Computed values

Crystal; Symmetry; Functional; Result
Ti2NH; P3m1; DFT-r2SCAN; "unit cell volume 38.48 Å³; number of formula units Z 1"
CdZn2O3; Cm; MACE-MPA-0 (machine-learned potential); volume of the conventional unit cell (Z = 4) 330.7 Å³
Mg2YZn4; I4/mmm; vdW-DF3-opt2; "unit cell volume 251.6 Å³; number of formula units Z 2; volume per atom 17.97 Å³"
AuCd2; Fm-3m; DFT-PBEsol; volume of the conventional unit cell (12 atoms) 268.2 Å³
Ni3Be4B3; P63mc; DFT-PBE; cell volume (Z = 2) 164.4 Å³
Cd5ZnSe6; C2/m; DFT-r2SCAN; "volume of the unit cell 546.2 Å³; number of formula units Z 2"
DyCo2Si2; I4/mmm; PET-OMat-S (machine-learned potential); "cell volume 146.3 Å³; number of formula units Z 2"
IrRh; Pmm2; DFT-PBE; "conventional cell volume 85.57 Å³; number of formula units Z 3; volume per atom 14.26 Å³"
Sn2GeSi; R3m; DFT-PBE; "unit cell volume (hexagonal axes) 351.9 Å³; number of formula units Z 3"
Mg11V5O16; R-3m; r2SCAN+U; "volume of the conventional unit cell (hexagonal axes) 915.8 Å³; number of formula units Z 3"
Ti2CN; Cmc21; DFT-PBEsol; unit cell volume (Z = 4) 160.0 Å³
Fe2Ge; Pnma; DFT-r2SCAN; cell volume V (Z = 4) 152.4 Å³
pyrite-type OsS2; Pa-3; PET-OMAD-S (machine-learned potential); volume of the unit cell (Z = 4) 175.5 Å³
Mn4InAlB4; Cmmm; PET-OMat-S (machine-learned potential); unit cell volume (20 atoms) 197.0 Å³
AlIn2GaP3As; P1; DFT-PBEsol; "cell volume V 373.5 Å³; number of formula units Z 2; volume per atom 23.34 Å³"
Ta3W13; Pm-3m; DFT-r2SCAN; "volume of the unit cell 259.2 Å³; number of atoms in the cell 16"
CuAu-ordered Ga2PAs; -; PET-OMAD-S+D3(BJ) (machine-learned potential); "cell volume (4 atoms) 82.92 Å³; volume per atom 20.73 Å³"
MnNi4; R-3m; MACE-MPA-0 (machine-learned potential); unit-cell volume (hexagonal axes, Z = 3) 166.5 Å³
Ca2Hf2SiCl5; Immm; vdW-DF2; unit cell volume (20 atoms) 503.9 Å³
Y2TiAlO6; P4/mmm; DFT-PBEsol; "cell volume V 106.7 Å³; number of atoms in the cell 10"
Ga3Al3Sb3BiAs2; Cm; PET-MAD-S 1.6 (machine-learned potential); "cell volume V 655.4 Å³; number of formula units Z 2"
NiGeTe; Pbca; DFT-r2SCAN; "unit cell volume 450.0 Å³; number of atoms in the cell 24"
ZnGa2SeS3; Pnma; HSE06+D3; unit cell volume (28 atoms) 596.7 Å³
Ba2Bi2O5; P21/c; DFT-r2SCAN; volume of the conventional unit cell (18 atoms) 339.3 Å³
marcasite-type sodium hyperoxide; -; DFT-PBE; "cell volume V (6 atoms) 83.64 Å³; volume per atom 13.94 Å³"
In5P2AsSb2; R3m; DFT-r2SCAN; volume of the conventional unit cell (hexagonal axes, 30 atoms) 899.0 Å³
CoCu; P2/m; DFT-PBEsol; "cell volume 65.16 Å³; number of atoms in the cell 6"
Hf2WSi2; P4/mbm; DFT-PBEsol; "unit-cell volume 162.6 Å³; number of atoms in the cell 10; volume per atom 16.26 Å³"
RbMnPdF5; Imma; PBE+U; "conventional cell volume 546.2 Å³; number of formula units Z 4"
Ba3Lu2O7; I4/mmm; DFT-r2SCAN; unit-cell volume (Z = 2) 400.5 Å³
barium copper sulfide fluoride; P4/nmm; SevenNet-0 (machine-learned potential); "unit cell volume 155.6 Å³; number of atoms in the cell 8"
monoclinic Y2MoO6; -; r2SCAN+U; "volume of the unit cell (Z = 8) 917.3 Å³; volume per atom 12.74 Å³"